Crystal & Space group & Case & Functional & Volume per atom [Å^3/atom] \\
\hline
PbGeSeO6 & P312 & uniaxial strain ∥ [0001]: -1.5% & HSE & 12.7 \\
BaSr3Pt4Te4 & C2/m & uniaxial strain ∥ [010]: +1% & GGA-PBEsol & 26.4 \\
KPu2F6 & I4/mmm & - & r²SCAN & 16.8 \\
Rb8Sr6Lu6SnTe7O42 & R-3 & - & r²SCAN & 13.8 \\